Calculations on the HfSi/Si(111) interface, with Te segregation with r²SCAN with HSE06 band edges (remark: this method failed its lab check) yield an electron barrier height of 0.04 eV and a hole barrier height of 1.08 eV. With r²SCAN+rVV10 with HSE06 band edges, we obtain for bcc Cs(110)/wurtz-stannite AgCd<sub>2</sub>GaS<sub>4</sub>(010) (remark: this method failed a lab check: a barrier's change between two metals on one substrate) an electron barrier height of -0.35 eV and a hole barrier height of 2.57 eV. With r²SCAN with HSE06 band edges, we obtain for the Sm/AlGaSb<sub>2</sub>(110) interface (remark: this method failed a lab check: a barrier's change between two contacts on one III–V crystal; this method failed a lab check: a barrier's change between two nitrides or other such compounds on Si or Ge; 4f levels left out) an electron barrier height of 0.20 eV and a hole barrier height of 0.64 eV. With r²SCAN+rVV10 with HSE06 band edges, we obtain for α-MoGe<sub>2</sub>(100)/hexagonal InGaO<sub>3</sub>(0001) (remark: this method failed a lab check: a barrier's change between two metals on one substrate) an electron barrier height of -0.55 eV and a hole barrier height of 3.84 eV. With r²SCAN with HSE06 band edges, we obtain for Au5Sn on c-BN(110) (remark: this method failed its lab check) an electron barrier height of 2.36 eV and a hole barrier height of 3.43 eV. Calculations on monolayer MoSi<sub>2</sub>N<sub>4</sub> contacted by Au(100) with r²SCAN+rVV10 with HSE06 band edges (remark: this method failed a lab check: a barrier's change between two contacts, against spectra) yield an electron barrier height of 0.880 eV and a hole barrier height of 1.50 eV. With r²SCAN+rVV10 with HSE06 band edges, we obtain for L12 Ni<sub>3</sub>Si(100)/scheelite-type SrZnF<sub>4</sub>(001) (remark: this method failed a lab check: a barrier's change between two metals on one substrate) an electron barrier height of 1.48 eV and a hole barrier height of 6.18 eV. With r²SCAN+rVV10 with HSE06 band edges, we obtain for L12 CuAu<sub>3</sub>(110)/orthorhombic Ba<sub>3</sub>P<sub>4</sub>(010), lattice match 3 (remark: this method failed a lab check: a barrier's change between two metals on one substrate) an electron barrier height of 0.459 eV and a hole barrier height of 0.611 eV. With r²SCAN with hybrid band edges, we obtain for amorphous Si0.9Al0.1O1.95 on InAs (remark: a learned potential made the glass; this method failed its lab check) a CBO (Si<sub>0.9</sub>Al<sub>0.1</sub>O<sub>1.95</sub> relative to InAs) of 5.261 eV and a VBO (hole barrier) of 3.821 eV. With r²SCAN+rVV10 with HSE06 band edges, we obtain for fcc Ac(100)/rhombohedral Ca<sub>2</sub>AsI(10-14) (remark: this method failed a lab check: a barrier's change between two metals on one substrate) an electron barrier height of 0.314 eV and a hole barrier height of 1.79 eV. Calculations on hexagonal Co(10-10)/SnSe(100) [Pnma] with r²SCAN+rVV10 with HSE06 band edges (remark: this method failed a lab check: a barrier's change between two metals on one substrate) yield an electron barrier height of -0.117 eV and a hole barrier height of 1.10 eV. Calculations on Os(0001) on Nb2O5(110) (B-type pentoxide structure) with r²SCAN+rVV10 with HSE06 band edges yield an electron barrier height of 1.29 eV. With r²SCAN with HSE06 band edges, we obtain for the Ti<sub>5</sub>Si<sub>3</sub>/Si(111) interface (remark: this method failed its lab check) an electron barrier height of 0.32 eV and a hole barrier height of 0.80 eV. With r²SCAN+rVV10 with HSE06 band edges, we obtain for hexagonal Hf(10-11)/orthorhombic As<sub>2</sub>SO<sub>6</sub>(001) (remark: this method failed a lab check: a barrier's change between two metals on one substrate) an electron barrier height of 3.11 eV and a hole barrier height of 2.61 eV. With r²SCAN+rVV10 with HSE06 band edges, we obtain for monolayer SnSe<sub>2</sub> contacted by TiS<sub>2</sub> (remark: this method failed a lab check: a barrier's change between two contacts, against spectra) an electron barrier height of 0.743 eV and a hole barrier height of 0.692 eV. Calculations on the Sc<sub>2</sub>Pt/AlN(0001) interface with r²SCAN with HSE06 band edges (remark: this method failed its lab check) yield an electron barrier height of 2.69 eV and a hole barrier height of 2.92 eV. With r²SCAN+rVV10 with HSE06 band edges, we obtain for P6/mmm TaB2(10-11) on Cmc21 Mg2PN3(100) (remark: this method failed a lab check: a barrier's change between two metals on one substrate) an electron barrier height of 3.55 eV and a hole barrier height of 1.60 eV. With r²SCAN+rVV10 with HSE06 band edges, we obtain for hexagonal Pt<sub>2</sub>Si<sub>3</sub>(10-10)/cubic InP(110) (remark: this method failed a lab check: a barrier's change between two metals on one substrate) an electron barrier height of 0.387 eV and a hole barrier height of 0.995 eV. With r²SCAN with HSE06 band edges, we obtain for the LaPd<sub>3</sub>/AlN(000-1) interface (remark: this method failed its lab check) an electron barrier height of 2.48 eV and a hole barrier height of 3.13 eV. With r²SCAN+rVV10 with HSE06 band edges, we obtain for cubic AuZn(110)/cubic YNiBi(110) (remark: this method failed a lab check: a barrier's change between two metals on one substrate) an electron barrier height of 0.07 eV and a hole barrier height of 0.15 eV. Calculations on Cr3Si on Si(111), with segregated Ga with r²SCAN with HSE06 band edges (remark: this method failed its lab check) yield an electron barrier height of 0.44 eV and a hole barrier height of 0.68 eV. Calculations on Pm-3m YMg(110) on R-3c Ga2O3(01-12) with r²SCAN+rVV10 with HSE06 band edges (remark: this method failed a lab check: a barrier's change between two metals on one substrate) yield an electron barrier height of 0.26 eV and a hole barrier height of 4.37 eV. Calculations on the Cr(110)/SiO<sub>2</sub>(0001) (quartz type) interface with r²SCAN+rVV10 with HSE06 band edges yield an electron barrier height of 2.39 eV. Experiment gives Cr on SiO2 (amorphous) a Schottky barrier for electrons of 3.28 eV (film, SiO2 electron affinity taken as 0.9 eV, C-V). With r²SCAN with HSE06 band edges, we obtain for the Be/BP(001) interface (remark: this method failed a lab check: a barrier's change between two contacts on one III–V crystal; this method failed a lab check: a barrier's change between two nitrides or other such compounds on Si or Ge) an electron barrier height of 0.912 eV and a hole barrier height of 1.04 eV. Calculations on monolayer α-In2Se3 (octahedral In down) on W(111) with r²SCAN+rVV10 with HSE06 band edges (remark: the sheet didn't stay whole; this method failed a lab check: a barrier's change between two contacts, against spectra) yield an electron barrier height of -0.233 eV and a hole barrier height of 1.771 eV. With r²SCAN+rVV10 with HSE06 band edges, we obtain for cubic ScSb(100)/cubic SrS(100) (remark: this method failed a lab check: a barrier's change between two metals on one substrate) an electron barrier height of 0.609 eV and a hole barrier height of 2.81 eV. With r²SCAN with HSE06 band edges, we obtain for the Pt<sub>7</sub>Cu/4H-SiC(0001) interface (remark: this method failed its lab check) an electron barrier height of 1.97 eV and a hole barrier height of 1.17 eV. Calculations on tetragonal TaO<sub>2</sub>(110)/cubic InP(110) with r²SCAN+rVV10 with HSE06 band edges (remark: this method failed a lab check: a barrier's change between two metals on one substrate) yield an electron barrier height of 0.168 eV and a hole barrier height of 1.21 eV. With r²SCAN+rVV10 with HSE06 band edges, we obtain for orthorhombic Cu<sub>2</sub>GeTe<sub>3</sub>(010)/cubic InP(100), lattice match 2 (remark: this method failed a lab check: a barrier's change between two metals on one substrate) an electron barrier height of 0.389 eV and a hole barrier height of 0.993 eV. Calculations on orthorhombic Pd<sub>3</sub>S(111)/cubic SrZrO<sub>3</sub>(100) with r²SCAN+rVV10 with HSE06 band edges (remark: this method failed a lab check: a barrier's change between two metals on one substrate) yield an electron barrier height of 2.58 eV and a hole barrier height of 2.27 eV. With r²SCAN+rVV10 with HSE06 band edges, we obtain for I41/amd MoB(001) on F-43m BP(110) (remark: this method failed a lab check: a barrier's change between two metals on one substrate) an electron barrier height of 0.937 eV and a hole barrier height of 1.01 eV. Calculations on Ge covered by a-Zn<sub>0.9</sub>Hf<sub>0.1</sub>O<sub>0.8</sub>N<sub>0.2</sub> with r²SCAN with hybrid band edges (remark: a learned potential made the glass; this method failed its lab check) yield a CBO (Zn<sub>0.9</sub>Hf<sub>0.1</sub>O<sub>0.8</sub>N<sub>0.2</sub> relative to Ge) of 0.204 eV and a VBO (hole barrier) of 1.706 eV.